First-principles data

Calculations on the yttrium platinum gallium germanide YPt<sub>2</sub>GaGe (P4/nmm, No. 129) with r2SCAN meta-GGA yield a principal component of the electric field gradient at the germanium site of -3.12 ×10²¹ V/m², a (V<sub>xx</sub> − V<sub>yy</sub>)/V<sub>zz</sub> at the Ge site of 0.00, a modulus of the germanium nuclear quadrupole coupling e²Qq/h of 14.8 MHz and a frequency of the uppermost Ge NQR line of 2.46 MHz.
With r2SCAN meta-GGA, we obtain for the Ag-Zn-Al compound Ag<sub>5</sub>ZnAl<sub>6</sub> (C2/m, No. 12) a shear modulus of 28.3 GPa, a Young's modulus of elasticity of 77.4 GPa, a Poisson's ratio ν of 0.37, a density of 6.52 g/cc, a modulus of hydrostatic compression of 98.1 GPa and a universal anisotropy index A^U of 2.7.
Calculations on ordered BCl<sub>0.5</sub>Br<sub>2.5</sub> (Pm, No. 6) (at 4 GPa) with AM05 yield a calculated minimum direct energy gap of 3.493 eV.
Calculations on a (301)-oriented surface of Ag-Au-Zn compound Ag<sub>4</sub>AuZn<sub>4</sub> (I4/mmm, No. 139) with r2SCAN meta-GGA (remark: on (301), O next to Zn, H to Au) yield a dissociation barrier of adsorbed H<sub>2</sub>O (r2SCAN) of 0.91 eV, a r2SCAN activation energy for H<sub>2</sub>O dissociation from the gas phase of 0.62 eV and a TS energy for H<sub>2</sub>O bond scission calculated with the r2SCAN meta-GGA of 0.62 eV.
With r2SCAN+U, we obtain for YbMn<sub>4</sub>Cm<sub>3</sub>O<sub>12</sub> (Pm, No. 6) an Yb 5d partial density of states at the Fermi level per eV per Yb atom of 0.016, an Yb 4f partial density of states at the Fermi level per eV per Yb atom of 3.19, a Mn 3d partial density of states at the Fermi level per eV per Mn atom of 0.11, a Cm-6d N(E<sub>F</sub>) in states per eV per Cm atom of 0.004, a Cm-5f N(E<sub>F</sub>) in states per eV per Cm atom of 0.006 and an O 2p partial density of states at the Fermi level per eV per O atom of 0.052.
Calculations on substitutional hafnium on the scandium site (Hf<sub>Sc</sub>) (8-fold site) in scandium silicide Sc<sub>5</sub>Si<sub>3</sub> (P6<sub>3</sub>/mcm, No. 193) (sublattice concentration 1/30) with HISS yield an electronic density of states near the Fermi level (within about 0.4 eV) of 0.412 states/eV per atom.
With r2SCAN meta-GGA, we obtain for the (100) surface of Ba4AsBr5 (Immm) (7.3 Å film) an E<sub>surf</sub> of 0.50 J/m2.
With HSE06 hybrid DFT, we obtain for Pb<sub>3</sub>SeTe<sub>2</sub> (Immm, No. 71) a volume of 32.8 Å3/atom.
Calculations on the Sr-Mg-Ni compound SrMg<sub>2</sub>Ni<sub>2</sub> (I4/mmm, No. 139) with r2SCAN meta-GGA yield a bandwidth of hyperbolic dispersion of 0.00 eV and an avg. Im ε<sub>inter</sub> for λ from 800 to 2500 nm of 26.
With r2SCAN meta-GGA, we obtain for the lead beryllium oxide PbBe<sub>3</sub>O<sub>4</sub> (Ama2, No. 40) a heat of formation of -2.43 eV atom⁻¹.
With r2SCAN with HSE06 band edges, we obtain for a missing Zn atom in Al1 La3 S7 Zn1 (P63) (in the growth that favours it most) an energy of formation for net charge +2 with the electron chemical potential at the VBM of -0.51 eV, an energy of formation for net charge +1 with the electron chemical potential at the VBM of 0.26 eV, an energy of formation for net charge 0 with the electron chemical potential at the VBM of 1.09 eV and an energy of formation for net charge -2 with the electron chemical potential at the VBM of 3.15 eV.
Calculations on hcp Mg with rVV10 yield a unit cell dimension a of 3.166 Å and a lattice parameter c of 5.192 Å. In experiments on it, a = 3.21 Å (hex).
With r2SCAN+SOC, we obtain for conduction electrons in indium aluminum nitride InAl<sub>2</sub>N<sub>3</sub> (Cmc2<sub>1</sub>, No. 36) a thermopower at room temperature for a doping level of 1e+18 cm⁻³ of -328 μV/K, a thermopower at room temperature for a doping level of 1e+19 cm⁻³ of -148 μV/K and a thermopower at room temperature for a doping level of 1e+20 cm⁻³ of -41 μV/K.
With r2SCAN+rVV10, we obtain for the sodium lanthanum cadmium chloride NaLaCdCl<sub>6</sub> (P-31c, No. 163) a hole effective mass in the ab plane of 19 m_0 and a m<sub>h</sub>* along c of 2.7 m_0.
With r2SCAN+rVV10 with HSE06 band edges, we obtain for R-3 Y6WO12(10-11) on P63mc BeO(11-20) a band offset VBM(Y<sub>6</sub>WO<sub>12</sub>) − VBM(BeO) of 0.472 eV and a band offset CBM(Y<sub>6</sub>WO<sub>12</sub>) − CBM(BeO) of -4.71 eV.
With r2SCAN with HSE06 band edges, we obtain for Ru vacancy in RuSe2 (Pa-3) (in the growth that favours it most) (remark: further charges may be stable) an energy of formation for net charge -2 with the electron chemical potential at the VBM of 3.53 eV.